Calculated properties

vdW-DF-cx gives TlNbI$_3$BrCl$_2$ in P1, triclinic a magnetic moment of 0.00 μB per atom. DFT (r2SCAN) gives CaY(BO$_3$)$_2$ in R$\bar{3}$, rhombohedral a magnetic moment of 0.10 μB per atom. rVV10 gives Ni2Mo3O8 in P63mc a magnetic moment of 0.31 μB per atom. DFT (r2SCAN) predicts that LaScSn in I4/mmm, tetragonal has a magnetic moment of 0.33 μB per atom. DFT (r2SCAN) predicts that Zr5Ti4 in P6/mmm has a magnetic moment of 0.00 μB per atom. DFT (LDA) predicts that Ru$_3$Co$_2$Ni in P3m1, trigonal has a magnetic moment of 0.58 μB per atom. r2SCAN+rVV10 predicts that CaTcCl$_6$ in C2/m, monoclinic has a magnetic moment of 0.00 μB per atom. r2SCAN+rVV10 gives PrMgRh in Pnma, orthorhombic (remark: 4f moments left out) a magnetic moment of 0.00 μB per atom. DFT (r2SCAN) predicts that Fe$_3$Co$_5$ in C2, monoclinic has a magnetic moment of 2.27 μB per atom. HISS predicts that ordered ZrFe$_4$Si$_{0.5}$Ge$_{1.5}$ in Amm2, orthorhombic (spins ferromagnetic) has a magnetic moment of 1.66 μB per atom. DFT (r2SCAN) predicts that NiZnGa in P4$_2$/mmc, tetragonal has a magnetic moment of 0.00 μB per atom. r2SCAN+rVV10 predicts that Eu$_8$(CN)(CN$_2$)$_3$I$_9$ in P3m1, trigonal has a magnetic moment of 2.00 μB per atom. r2SCAN+U gives CrZnTlF₆ in No. 149 a magnetic moment of 0.33 μB per atom. DFT (r2SCAN) gives Ba$_2$AlGe$_2$ in C2/m, monoclinic a magnetic moment of 0.00 μB per atom. DFT (r2SCAN) gives V$_2$Pd$_8$Zn in C2/m, monoclinic a magnetic moment of 0.00 μB per atom. r2SCANh predicts that Cs$_3$AsTe$_4$ in Pnma, orthorhombic has a magnetic moment of 0.00 μB per atom.